Task: estimate the evGW@r²SCAN result for K₃In₂Br₅ in #139 (biaxial ε_∥ = -2.4%, (100) plane).
Answer: calculated smallest direct gap 3.359 eV

Q: What does DFT-LDA give for PbF₂ in #225?
A: The TO phonon at Γ is 126 cm⁻¹.
As measured, it has a zone-centre TO phonon of 102 cm⁻¹ (fluorite, infrared-active F1u mode).

Task: estimate the vdW-DF3-opt2 result for C4N5Se3 in P-1 (at 4.5 GPa).
Answer: calculated band gap 0.00 eV

Task: estimate the r²SCAN result for GaAl₃N₃P in #38.
Answer: volume 12.7 Å³ per atom

Task: estimate the r²SCAN result for MgZr4Pd in P4/mmm.
Answer: states at the Fermi level per eV per atom of its element (Zr 4d) 0.84 and states at the Fermi level per eV per atom of its element (Pd 4d) 0.23

Q: What does HSE give for RbGeVSe₃ in #11?
A: The calculated band gap is 0.11 eV.

Task: estimate the r²SCAN result for Al2SiO5 in Pnnm.
Answer: mean phonon frequency (Al) 433 cm-1, mean phonon frequency (Si) 601 cm-1 and mean phonon frequency (O) 548 cm-1

Task: estimate the r²SCAN+rVV10 result for an I4₁md NbAs(001)/P6/mmm YCu₅(101̄0) junction, fit 2.
Answer: shortest distance across 2.48 Å

Task: estimate the r²SCAN+rVV10 with HSE06 band edges result for substitutional N on the S site in HfSnS₃ in #62 (4c site (0.01, 0.25, 0.89), most favorable growth conditions for this defect).
Answer: formation energy with Fermi level in mid gap 0.72 eV

Task: estimate the r²SCAN result for Ca₅Au₂Bi in #140.
Answer: field gradient's asymmetry (Bi) 0.00

Q: What does r²SCAN+rVV10 give for beta′-As₂Te₃?
A: The hole mass (at 22° from [101]) is 0.19 m_e, the hole mass (along [10−1]) is 0.41 m_e and the hole mass (along b) is 0.44 m_e.
When As2Te3 (monoclinic, P21/c) is measured, the hole mass is 0.5 m_e (density-of-states).

Task: estimate the r²SCAN+rVV10 result for an I4/mmm Pt₂Si(101)/Pnma PtGe(011) junction.
Answer: work of separation 1.95 J/m², shortest distance across 2.50 Å and contact potential 0.07 eV